According to r2SCAN meta-GGA, LaZn2As2 (space group P-3m1) has a 5d-projected local density of states at the Fermi level per eV per lanthanum atom of 0.86, a 4f-projected local density of states at the Fermi level per eV per lanthanum atom of 0.13, a 3d-projected local density of states at the Fermi level per eV per zinc atom of 0.009, a 4s-projected local density of states at the Fermi level per eV per arsenic atom of 0.020 and a 4p-projected local density of states at the Fermi level per eV per arsenic atom of 0.15.

According to BEEF-vdW, the potassium oxide K2O (space group Pnma) has an arithmetic mean of the Voigt and Reuss shear moduli of 10.35 GPa, an E_Hill of 26.78 GPa, a ν_VRH of 0.294, a longitudinal sound velocity vl (polycrystalline) of 3.865 km s⁻¹ and an isotropic aggregate VS of 2.089 km s⁻¹.